formula & symmetry & case & method & result \\
\hline
SiO2 & P6422 & +2.4% uniaxial strain along [1-100] & non-SCC DFTB (tight binding) & total energy per atom referenced to zero strain 2.919 meV atom⁻¹; uniaxial stress σ (positive in tension) 3.066 GPa \\
Co7Al & P-6m2 & - & r2SCAN & calculated electronic band gap 0.00 eV \\